Crystal; Symmetry; Theory; ΔE(VB1–VB2) [eV]
Cs4CaGe3Br12; Im-3m; r2SCAN+rVV10; 1.15
Cs2SrCd2O4; No. 12; r2SCAN meta-GGA; 0.03
AlZrBr7; No. 7; r2SCAN+rVV10; 0.00
NaAgCu2F8; No. 82; r2SCAN meta-GGA; 0.64
Li2BiPaO6; No. 148; r2SCAN meta-GGA; 0.38
wurtzite indium arsenide; -; r2SCAN+rVV10; 0.00
Na3H5Se4O16; No. 2; r2SCAN meta-GGA; 0.00
NaAgBe2F6; C2/c; r2SCAN meta-GGA; 0.00
strontium sulfite (SrSO3); No. 62; r2SCAN meta-GGA; 0.00
Rb2IrAgH6; P-3m1; r2SCAN meta-GGA; 0.00
molybdenum trioxide (MoO3); No. 33; r2SCAN meta-GGA; 0.00
PmTmCl3; C2/m; r2SCAN+rVV10; 0.16
K2BiScSe4; No. 10; r2SCAN+rVV10; 0.37
K7SrLu2B15O30; No. 155; r2SCAN meta-GGA; 0.00
C12H8CdN2O5; No. 2; r2SCAN+rVV10; 0.04
C10H8CdClN3S; No. 2; r2SCAN+rVV10; 0.00
Na2TlAg3Cl6; No. 12; r2SCAN+rVV10; 0.69
C19H16O; Cc; r2SCAN+rVV10; 0.00
Li2ScAlS4; No. 74; r2SCAN meta-GGA; 0.01
NaMg4V3O12; No. 122; r2SCAN meta-GGA; 0.00
Ba11Nb6S28; No. 1; r2SCAN+rVV10; 0.05
Mg4SnN4; P-1; r2SCAN meta-GGA; 0.03
CuIn5Te8; C2; r2SCAN+rVV10; 0.01
Pd2PoO4; I41/a; r2SCAN meta-GGA; 0.00
C5H9N2O8Y; No. 20; r2SCAN+rVV10; 0.01
La2ONAt; C2/m; r2SCAN+rVV10; 0.13
Cs2ThTe3; No. 12; r2SCAN+rVV10; 0.06
K2Pb3Cl8; No. 12; r2SCAN+rVV10; 0.00
In2SnSe5; P1; r2SCAN+rVV10; 0.20
Br2F5; No. 2; r2SCAN+rVV10; 0.08
LiLaS2; No. 14; r2SCAN meta-GGA; 0.33
Cs3Rb4KF8; No. 166; r2SCAN meta-GGA; 0.00